Computed values

At the HSE level, a neutral Zr-on-Hf antisite defect in cubic HfZrRuRh (F-43m) (32-atom cell) shows a DOS near EF (about ±0.4 eV) of 0.648 states/eV per atom.
At the r2SCAN+SOC level, a neutral N vacancy (site 2 of 2) in hexagonal Zr4AuN3 (P6_3/mmc) (48-atom cell) shows a DOS near EF (about ±0.4 eV) of 0.417 states/eV per atom.
According to r²SCAN, a Pd-for-Cu substitution (site 2 of 2) in orthorhombic La2Cu3Ga (Fmmm) (8.33% Pd) has a DOS near EF (about ±0.4 eV) of 0.747 states/eV per atom.
According to r²SCAN, orthorhombic ZrPtGe (Pnma) (remark: doubtful: the average over energy may be far from the value at the Fermi level itself, and can even change the other way) has a DOS near EF (about ±0.4 eV) of 0.244 states/eV per atom.
According to GGA-PBEsol, Mo5Ge3 (I4/mcm) (+0.75% uniaxial strain along [001]) has a DOS near EF (about ±0.4 eV) of 0.686 states/eV per atom, a strain energy of 0.804 meV/atom and a σ_uniaxial (tensile > 0) of 2.228 GPa.
According to r2SCAN+D3(BJ), a Hf-for-Ta substitution in monoclinic Ta2PdSe6 (C2/m) (1 in 6) has a DOS near EF (about ±0.4 eV) of 0.191 states/eV per atom.
According to GGA-PBEsol, HfZrPd3Ag (Imm2) has a DOS near EF (about ±0.4 eV) of 0.430 states/eV per atom, a maximum phonon frequency at Γ (simulation cell) of 195.4 1/cm and an E_mix (ref. Hf2Pd3Ag and Zr2Pd3Ag, both P4mm) of 0.025 meV/atom.
At the GGA-PBEsol level, a neutral interstitial Li atom in hexagonal Sn2GeSi (P-6m2) (32-atom cell) shows a DOS near EF (about ±0.4 eV) of 0.200 states/eV per atom.